Task: estimate the PBEsol result for Cd6SSe3Te2 in P3m1.
Answer: cell volume V (Z = 1) 279.0 Å³

Task: estimate the WC result for wurtzite InP.
Answer: cell volume V 101.3 Å³, number of formula units Z 2 and volume per atom 25.31 Å³

Q: What does r2SCAN+D4 give for (As4S4)2(SBr2) in P1?
A: The cell volume V is 533.0 Å³ and the number of formula units Z is 1.

Q: What does r2SCAN give for CrRh3 in Pm-3m?
A: The volume of the unit cell is 54.50 Å³ and the number of formula units Z is 1.

Task: estimate the revPBE result for PbSnTi2O6 in P4/mmm.
Answer: unit-cell volume 125.8 Å³ and number of atoms in the cell 10

Q: What does SevenNet-0 (machine-learned potential) give for LaBiLu2O6 in P-3m1?
A: The cell volume is 161.0 Å³ and the number of formula units Z is 1.

Q: What does SevenNet-0 (machine-learned potential) give for Pb2ZrTiO6 in Amm2?
A: The unit cell volume is 289.6 Å³, the number of atoms in the cell is 20 and the volume per atom is 14.48 Å³.

Task: estimate the r2SCAN result for AcTiO3 in Pm-3m.
Answer: cell volume 63.80 Å³, number of formula units Z 1 and volume per atom 12.76 Å³